Calculated properties

Task: estimate the r2SCAN result for NiSiSb (P21/c).
Answer: atomic volume 17.1 A^3/atom

Q: What does r2SCAN give for Ca2Pt3AgZn4 (P-4m2)?
A: The CIELAB lightness L* is 84, the CIELAB a* (+ red, − green) is -3, the b* value is 8 and the CIELAB chroma C* is 9.

Task: estimate the r2SCAN result for the (11-20) facet of Be2Hf (P6/mmm) (15.1 Å thick film).
Answer: mean NN distance 2.332 angstrom, separation of the film's two opposite outermost atomic planes 13.13 angstrom and minimum atomic pair distance r_min 2.157 angstrom

Q: What does r2SCAN give for Mn2Pt5Ge (Pbam)?
A: The density is 16.07 g/cm^3, the formation energy with respect to competing phases is -4 meV/atom, the E_coh is 5.42 eV atom⁻¹ and the DOS(E_F) is 0.15 per eV per atom.